Simulation summary

orthorhombic Hf1 Mn1 Si1 (Pnma, No. 62), (101) surface plane; r2SCAN; non-dissociative H2 adsorption energy with the r2SCAN functional -0.36 eV